Q: What does r2SCAN meta-GGA give for VW5Al2 (space group P-4m2)?
A: The bare conduction-electron plasma energy E<sub>p</sub> is 3.51 eV, the unscreened plasma energy (minimum over polarisation directions) is 3.45 eV, the first (lowest) plasmon energy is 22.29 eV, the solar-weighted absorptance of an optically thick sample is 41 %, the luminous transmittance of a 10 nm thick film is 15 % and the width of the energy range where the principal components of Re ε differ in sign is 0.00 eV.

Task: estimate the r2SCAN meta-GGA result for trigonal Sc<sub>9</sub>C<sub>2</sub>Bi<sub>3</sub> (space group P-3m1, no. 164).
Answer: logarithmic derivative of the magnetic moment with respect to volume 0.90 and incompressibility K 83.6 GPa

Q: What does r2SCAN meta-GGA give for orthorhombic Na<sub>2</sub>Ca<sub>2</sub>(CO<sub>3</sub>)<sub>3</sub> (space group Amm2, no. 38)?
A: The C44 is 35.1 GPa, the C55 is 30.1 GPa and the C66 is 30.4 GPa.

Q: What does r²SCAN+rVV10 shifted to the HSE06 gap give for monoclinic Ag<sub>2</sub>In<sub>2</sub>SiSe<sub>6</sub> (space group Cc, no. 9)?
A: The RI (long-wavelength limit) is 2.65, the optical dielectric constant is 7.05, the 589 nm refractive index is 2.92, the Δn (long-wavelength limit) is 0.052, the optical birefringence at 589 nm is 0.077 and the threshold energy for direct absorption of 1 per micrometer is 1.73 eV.

Task: estimate the HSE06 hybrid DFT result for Cs3TlNp2Se6 (space group C2/m).
Answer: computed bandgap energy 1.28 eV

Q: What does r2SCAN meta-GGA give for tetragonal LaIr<sub>4</sub>Zn<sub>8</sub> (space group I4/mmm, no. 139) (remark: metallic, and in good metals electrons carry most of the heat)?
A: The bulk-to-shear modulus ratio is 2.48, the speed of sound (longitudinal) is 4.36 km/s, the transverse elastic wave velocity v<sub>t</sub> is 2.23 km/s, the v<sub>m</sub> is 2.50 km/s, the Debye temperature θ<sub>D</sub> is 297 K and the minimum lattice thermal conductivity is 0.78 W/(m K).

Q: What does DFT (PBEsol) give for monoclinic V<sub>2</sub>Au (space group C2/m, no. 12) (-0.8% uniaxial strain along [001])?
A: The lowest zone-center optical phonon frequency (negative if imaginary) is 99.07 1/cm.

Q: What does Boltzmann equation in r²SCAN give for rhombohedral Y<sub>2</sub>W<sub>3</sub>O<sub>12</sub> (space group R-3c, no. 167) (temperature: 300)?
A: The mean relative phonon linewidth at 300 K (r2SCAN) is 35.2 %.

Q: What does CCSD(T) embedded in RPA+ give for Li<sub>i</sub> diffusion in wurtzite ZnO (+1 charge state) (remark: this method missed its lab check)?
A: The E<sub>m</sub> along [0 0 1] is 0.68 eV.

Task: estimate the r2SCAN meta-GGA result for trigonal La<sub>2</sub>Ga<sub>6</sub>Sn (space group P-3m1, no. 164).
Answer: average QTAIM atomic volume of La 23.4 Å3, average QTAIM atomic volume of Ga 20.3 Å3 and average QTAIM atomic volume of Sn 25.6 Å3

Task: estimate the r2SCAN meta-GGA result for amorphous S<sub>0.67</sub>Ge<sub>0.23</sub>Si<sub>0.1</sub> (remark: a learned potential made the glass).
Answer: DC dielectric constant 5.842

Q: What does r²SCAN shifted to the HSE06 gap give for monoclinic Na<sub>2</sub>Cu<sub>2</sub>ThS<sub>4</sub> (space group C2/m, no. 12)?
A: The n(589 nm) nearly ⊥ ab is 2.42, the n<sub>b</sub>(589 nm) is 2.60 and the n(589 nm) at 4° from the a axis is 2.72.

Task: estimate the r2SCAN meta-GGA result for monoclinic Ag<sub>2</sub>Al (space group C2/m, no. 12).
Answer: min. internuclear distance 2.786 Å

Q: What does r2SCAN meta-GGA give for ScPd2In3 (space group Pmc21)?
A: The C<sub>abs</sub>/V of a small sphere in water (400–700 nm) is 14 μm²/μm³ and the C<sub>abs</sub>/V of a small sphere in water (700–1350 nm) is 3.5 μm²/μm³.

Task: estimate the r2SCAN meta-GGA result for W3Rh2Ir3 (space group Immm).
Answer: density of states at the Fermi level 0.55 per eV per atom

Q: What does r2SCAN meta-GGA give for the (210) surface of Fe13Ir3 (space group P4/mmm)?
A: The surface formation energy is 2.66 J/m².

Q: What does HSE06 hybrid DFT give for Cr<sub>Ga</sub> in hexagonal GaN?
A: The zero-phonon line (ZPL) for hole capture at q = 0 is 2.07 eV, the lattice reorganization energy λ (h⁺ capture, initial q = 0) is 0.72 eV, the average phonon energy ⟨ħω⟩ for hole trapping at a defect of charge 0 is 76 meV, the lower bound on the Huang–Rhys factor S for hole capture in charge state 0 is 9.5, the classical hole capture barrier from the configuration coordinate diagram (initial charge 0) is 0.63 eV and the luminescence band maximum for radiative capture of a hole by the defect with charge 0 is 1.35 eV.

Task: estimate the DFT-LDA result for Rb2NaInCl4 (space group P2/m).
Answer: computed bandgap energy 2.64 eV

Q: What does r²SCAN+rVV10 give for monoclinic K<sub>3</sub>Y<sub>2</sub>InS<sub>6</sub> (space group C2/m, no. 12)?
A: The energy separation between the two highest valence bands is 0.00 eV.

Q: What does r²SCAN+U give for K2RaMnV2O8 (space group P-3m1)?
A: The E_above_hull is 0.0 meV atom⁻¹, the volumetric mass density is 4.60 g cm⁻³ and the formation energy per atom including spin-orbit coupling is -2.591 eV/atom.

Q: What does r²SCAN+rVV10 with HSE06 band edges give for AgInS<sub>2</sub>(101) [I-42d] on TlBiS<sub>2</sub>(0001) [R-3m]?
A: The valence-band offset (AgInS<sub>2</sub> minus TlBiS<sub>2</sub>) is -1.63 eV and the conduction-band offset (AgInS<sub>2</sub> minus TlBiS<sub>2</sub>) is -0.577 eV.

Task: estimate the r²SCAN+rVV10 result for FeAl<sub>6</sub>(001) [Cmcm]/InGaN<sub>2</sub>(010) [Pmc2<sub>1</sub>] [wurtzite (10-10)].
Answer: shortest distance across the interface 1.79 Å and dipole-induced potential shift at the interface -0.07 eV

Task: estimate the r2SCAN meta-GGA result for monoclinic Y<sub>2</sub>PdGa (space group P2<sub>1</sub>/m, no. 11).
Answer: Y 4d projected DOS at the Fermi level (states/eV per Y atom) 0.65, Pd 4d projected DOS at the Fermi level (states/eV per Pd atom) 0.14, Ga 4s projected DOS at the Fermi level (states/eV per Ga atom) 0.023 and Ga 4p projected DOS at the Fermi level (states/eV per Ga atom) 0.75

In the lab, the interface of AlP with Si shows a valence band offset of 1.35 eV (Si's edge is the higher).
Task: estimate the r²SCAN+rVV10 result for F-43m AlP(110) on Fd-3m Si(110).
Answer: valence-band offset (AlP minus Si) -1.09 eV

Q: What does r²SCAN+rVV10 with HSE06 band edges give for the CuAu(101)–BP(110) (zinc blende type) interface?
A: The n-type Schottky barrier height is 1.33 eV.

Task: estimate the r2SCAN meta-GGA result for tetragonal Sr<sub>2</sub>Rh<sub>4</sub>ZnAs<sub>3</sub> (space group P-4m2, no. 115).
Answer: imaginary part of the interband dielectric function at 3 eV 8.4 and imaginary part of the interband dielectric function at 5 eV 5.2

Task: estimate the r2SCAN meta-GGA result for Ti3CrCo2 (space group Cmmm).
Answer: CIE L* 77, a* (CIELAB colour) 1, b* value -2 and CIE 1976 a,b chroma 2

Task: estimate the r²SCAN+rVV10 result for triclinic RbCu<sub>2</sub>HfCl<sub>8</sub> (space group P-1, no. 2).
Answer: heat of formation -1.61 eV/atom

Q: What does r2SCAN meta-GGA give for the (101) surface of PdPt4 (space group I4/m)?
A: The surface formation energy is 1.99 J/m².

Q: What does r²SCAN+rVV10 give for hexagonal ordered W<sub>0.5</sub>Mo<sub>0.5</sub>SeS (space group P-6m2, no. 187)?
A: The 5d orbital population per W atom (occupied states) is 5.0, the barycentre of the filled part of the W 5d band referenced to the valence band edge E<sub>v</sub> is -3.03 eV, the 4d orbital population per Mo atom (occupied states) is 5.1, the barycentre of the filled part of the Mo 4d band referenced to the valence band edge E<sub>v</sub> is -3.84 eV, the 4p orbital population per Se atom (occupied states) is 4.2 and the barycentre of the filled part of the Se 4p band referenced to the valence band edge E<sub>v</sub> is -3.57 eV.

Task: estimate the HSE06 hybrid DFT result for monoclinic GeTeSe (space group C2/m, no. 12).
Answer: computed fundamental gap including spin–orbit effects 0.00 eV

Task: estimate the DFT-LDA result for tetragonal ordered Rb<sub>0.5</sub>K<sub>0.5</sub>Br<sub>0.5</sub>I<sub>0.5</sub> (space group P4/mmm, no. 123).
Answer: computed smallest direct gap 3.729 eV